DFT results

Compound	Symmetry	System	Theory	Remark	Result	measured
GeSi5	P-6m2, #187	neutral silicon vacancy (site 4 of 5), simulation box of 48 atoms	GFN1-xTB (tight binding)	doubtful: the cell, or its vacuum, may be too small for this result	computed largest energy gap near the Fermi level 0.202 eV; computed energy separation between the highest filled and lowest empty states 0.202 eV	-
scheelite-type O4SiZr	-	silicon-site cobalt, sublattice concentration 1/4	HSE06	-	computed largest energy gap near the Fermi level 2.115 eV; computed energy separation between the highest filled and lowest empty states 1.868 eV; net magnetic moment of the simulation cell (spin only) 5 Bohr magnetons; largest on-site spin moment 3.262 Bohr magnetons	undoped O4SiZr (body-centred tetragonal, I41/amd): band gap 6.5 eV (approximate)
lithium niobate-type MgO3Ti	-	-	evGW0@r2SCAN	-	computed largest energy gap near the Fermi level 6.049 eV; computed energy separation between the highest filled and lowest empty states 6.049 eV	MgO3Ti (R-3): band gap 3.7 eV (298 K)
CaO5Sn2	Cmcm, #63	-	DD-r2SCANH	-	computed largest energy gap near the Fermi level 4.572 eV; computed energy separation between the highest filled and lowest empty states 4.572 eV	-
Ag2O3	Fdd2, #43	silver-site lead, sublattice concentration 1/12	PBEsol	-	computed largest energy gap near the Fermi level 0.363 eV; computed energy separation between the highest filled and lowest empty states 0.000 eV	-
KO6RbU2	Fm-3m, #225	-	HSE06	doubtful	computed largest energy gap near the Fermi level 3.445 eV	-
Cd3Mg2SSe4	Cm, #8	neutral selenium vacancy (site 2 of 4), simulation box of 30 atoms	LDA	-	computed largest energy gap near the Fermi level 1.201 eV; computed energy separation between the highest filled and lowest empty states 1.201 eV	-
CoO4V	Cmcm, #63	oxygen-site selenium (2-fold site), sublattice concentration 1/24	optPBE-vdW	-	computed largest energy gap near the Fermi level 0.295 eV; computed energy separation between the highest filled and lowest empty states 0.295 eV	-
B-O5V2	C2/c, #15	vanadium-site hafnium, dopant: Hf, 25%	r2SCANh	doubtful	computed largest energy gap near the Fermi level 1.658 eV	undoped O5V2 (orthorhombic, Pmmn): band gap 2.24 eV (semiconducting state, below transition temperature)
Mg3Pb12S10Se3Te2	Cm, #8	two solute atoms near each other	HSE06	-	computed largest energy gap near the Fermi level 1.064 eV; computed energy separation between the highest filled and lowest empty states 1.064 eV; pair interaction energy E_int (negative values indicate attraction) -0.069 eV	-
KNa4I5	Immm	neutral K-on-Na antisite (site 1 of 2), 30-atom cell	HSE06	-	computed largest energy gap near the Fermi level 4.621 eV; computed energy separation between the highest filled and lowest empty states 4.621 eV	-
Fr4TlF5	I4	Cl substituting for F (5-fold site), 1 in 15	HSE06	-	computed largest energy gap near the Fermi level 5.561 eV; computed energy separation between the highest filled and lowest empty states 5.561 eV	-
Mg7O8Zn	Pmmm, #47	-	DD-r2SCANH	-	computed largest energy gap near the Fermi level 7.462 eV; computed energy separation between the highest filled and lowest empty states 7.462 eV	-
SiGe	P21/m	-	GFN1-xTB (tight binding)	-	computed largest energy gap near the Fermi level 0.315 eV; computed energy separation between the highest filled and lowest empty states 0.315 eV	Si0.5Ge0.5 (alloy, amorphous): optical gap 1.43 eV (film, hydrogenated a-Si,Ge:H, about 50 at.% Ge, magnetron sputtered, Tauc plot)
Mg2Pb3S4Se	C2/m, #12	-	LDA	-	computed largest energy gap near the Fermi level 0.327 eV; computed energy separation between the highest filled and lowest empty states 0.327 eV	-
In4GaAs4Sb	Imm2	neutral As vacancy (site 2 of 4), 30-atom cell	r2SCAN	-	computed largest energy gap near the Fermi level 0.300 eV; computed energy separation between the highest filled and lowest empty states 0.000 eV	-
BaI2O6	C2/c, #15	oxygen-site sulfur (site 3 of 3), sublattice concentration 1/24	RS-DDH	-	computed largest energy gap near the Fermi level 5.256 eV; computed energy separation between the highest filled and lowest empty states 5.256 eV	-
AcBr2I	Cmcm	neutral Br-on-I antisite, 24-atom cell	LDA	-	computed largest energy gap near the Fermi level 2.734 eV; computed energy separation between the highest filled and lowest empty states 2.734 eV	-
Cd8STe7	Amm2, #38	neutral antisite sulfur on the tellurium sublattice (site 2 of 4), simulation box of 32 atoms	HSE06	-	computed largest energy gap near the Fermi level 1.175 eV; computed energy separation between the highest filled and lowest empty states 1.175 eV	-
As3Ga4Sb	Pmm2, #25	-	RS-DDH	-	computed largest energy gap near the Fermi level 0.573 eV; computed energy separation between the highest filled and lowest empty states 0.573 eV	GaAs0.75Sb0.25 (alloy, F-43m): band gap 1.08 eV (film, 300 K, photoemission)
MoSTe	P-6m2, #187	tellurium-site bromine, sublattice concentration 1/8	r2SCAN	-	computed largest energy gap near the Fermi level 0.201 eV; computed energy separation between the highest filled and lowest empty states 0.000 eV	-
Cl11N3P4	R3, #146	nitrogen-site silicon, sublattice concentration 1/6	PBEsol+D3	doubtful	computed largest energy gap near the Fermi level 1.146 eV	-
AsBi3S6	Cmc21, #36	sulfur-site selenium (next to 1 As and 3 Bi), sublattice concentration 1/24	HSE06	-	computed largest energy gap near the Fermi level 1.966 eV; computed energy separation between the highest filled and lowest empty states 1.966 eV	-
B3 MgSe	-	magnesium-site silicon, dopant: Si, 3.7%	DD-r2SCANH	-	computed largest energy gap near the Fermi level 2.571 eV; computed energy separation between the highest filled and lowest empty states 2.571 eV	undoped MgSe (zincblende, F-43m): band gap 4.0 eV
OSY	Cmce, #64	-	HSE06	-	computed largest energy gap near the Fermi level 2.243 eV; computed energy separation between the highest filled and lowest empty states 2.243 eV	-
Ba2HfSe4	P21/m	Ta substituting for Hf, 1 in 4	LDA	-	computed largest energy gap near the Fermi level 1.894 eV; computed energy separation between the highest filled and lowest empty states 0.000 eV	-
Al3BP3Sb	Amm2, #38	antimony-site tellurium, sublattice concentration 1/4	HSE06	-	computed largest energy gap near the Fermi level 1.278 eV; computed energy separation between the highest filled and lowest empty states 0.000 eV	-
AlCdSbSe	R3m, #160	aluminum-site gallium, dopant: Ga, 12.5%	HSE06	-	computed largest energy gap near the Fermi level 1.201 eV; computed energy separation between the highest filled and lowest empty states 1.201 eV	-
Sr4IrO6	R-3c	Pb substituting for Ir, 1 in 4	r2SCAN0	doubtful: the run may have ended in a false, metastable or unconverged electronic or spin state	computed largest energy gap near the Fermi level 2.050 eV; computed energy separation between the highest filled and lowest empty states 0.000 eV; largest on-site spin moment 0.932 Bohr magnetons	-
C2LaLiN4	P21/m, #11	-	HISS	-	computed largest energy gap near the Fermi level 4.771 eV; computed energy separation between the highest filled and lowest empty states 4.771 eV	-
NbO5Ta	C2, #5	-	r2SCAN	-	computed largest energy gap near the Fermi level 3.272 eV; computed energy separation between the highest filled and lowest empty states 3.272 eV	-
Au2K3NaSb2	Pm, #6	gold-site mercury, sublattice concentration 1/8	HSE06	-	computed largest energy gap near the Fermi level 0.739 eV; computed energy separation between the highest filled and lowest empty states 0.000 eV	-